DFT results

When CsKFe4O7 (F-43m) is calculated with r2SCAN+U, the magnetic moment per atom is 0.00 μ_B/atom.
We ran r2SCAN+rVV10 on BaSF (C2/m) and found that its magnetic moment per atom is 0.00 μ_B/atom.
When cubic AuRa2Sb (Fm-3m) is calculated with r²SCAN, the magnetic moment per atom is 0.00 μ_B/atom.
We ran r2SCAN, for the best-conducting or the mean polarisation on tetragonal Sn4RhLi (I4/mcm) and found that its lowest plasmon energy for the most conductive or the average polarisation is 14.49 eV.
When monoclinic TaKS3 (P21) is calculated with r2SCAN+rVV10, the ρ is 4.23 g/cm³ and the cohesive energy per atom is 4.99 eV/atom.
When Ba2P2O7 (phase not stated) is measured, the density is 3.9 g/cm³ (293 K). We ran PBE on monoclinic Ba2P2O7 (C2/m) and found that its ρ is 3.95 g/cm³, its energy relative to competing phases is 92 meV per atom and its cohesive energy per atom is 5.65 eV/atom.
When monoclinic NbTiSbO6 (P21/c) is calculated with r²SCAN, the computed Kane parameter E_p for the transition across the lowest direct bandgap is 0.07 eV.
When 4H-Si (ε_biax = +2% in the (11-20) plane) is calculated with PBEsol, the lattice strain Δd/d_0 of the (11-20) planes is -0.951 %.
When KB2H7 (Pmn21) is calculated with PBE, the ρ is 0.97 g/cm³, the energy relative to competing phases is 43 meV per atom and the cohesive energy per atom is 3.17 eV/atom.
When cubic GaIn3P4 (P-43m) is calculated with LAK, the V/N is 25.2 Å^3/atom.
We ran r2SCAN+U on rhombohedral MnPbLi2F6 (R3) and found that its ρ is 5.48 g/cm³ and its energy relative to competing phases is 43 meV per atom.
When orthorhombic Fe2YCa2N5 (Immm) is calculated with r²SCAN, the max. atomic moment is 2.32 μ_B, the magnetisation μ_0M is 0.00 T, the absolute value of the spin polarization at E_F is 0.0 % and the FM stabilisation energy against the most favourable competing order is -114 meV per magnetic atom.
When LaFeH7 (R3m) is calculated with HSE06, the computed E_g is 3.37 eV.
We ran r2SCAN+rVV10 on monoclinic MnSb4 (P21/c) and found that its spin polarisation of the current along its most favourable direction is 0.0 %, its largest altermagnetic band splitting is 0.00 eV, its average AM spin splitting is 0.000 eV and its energy of the lowest non-altermagnetic order relative to the lowest altermagnetic order is -74.0 meV per magnetic atom.
When hexagonal Ga3W2Ti3H (P63/mcm) is calculated with a learned potential, at 300 K with vibrations, on a structure that the potential relaxed and DFT didn't, the volume at room temperature from a machine-learned potential including vibrational effects is 14.43 Å^3/atom.
We ran r²SCAN on La4Lu (I4/m) and found that its magnetic moment per atom is 0.00 μ_B/atom.